Calculations on ordered W0.5Mo0.5N (P-3m1) with DFT (PBE) (remark: doubtful: the cells may differ in a second way, such as a distortion that only some of them made, so their differences needn't come from the stated change) yield a unit-cell volume (4 atoms) of 40.59 Å³.
With DFT (PBE), we obtain for HfTiC (R3m) a unit-cell volume (hexagonal axes) of 133.5 Å³ and a number of atoms in the cell of 9.
With PET-OMat-S (machine-learned potential), we obtain for IrCo2Pt (C2/m) a unit-cell volume (8 atoms) of 106.4 Å³.
Calculations on Cs2MgSn (Cmcm) with r2SCAN meta-GGA yield a unit-cell volume of 768.0 Å³, a number of formula units Z of 4 and a volume per atom of 48.00 Å³.
With DFT (PBEsol), we obtain for Al2AgCu5 (P4/mmm) a unit-cell volume of 101.7 Å³, a number of atoms in the cell of 8 and a volume per atom of 12.72 Å³.
Calculations on MgZn3S4 (P-4m2) with r2SCAN meta-GGA yield a unit-cell volume of 162.5 Å³ and a number of formula units Z of 1.
Calculations on CrNi2B4 (Immm) with r2SCAN meta-GGA yield a unit-cell volume of 109.8 Å³, a number of atoms in the cell of 14 and a volume per atom of 7.840 Å³.
With r2SCAN+rVV10, we obtain for monoclinic CrCl3 a unit-cell volume of 354.9 Å³ and a number of atoms in the cell of 16.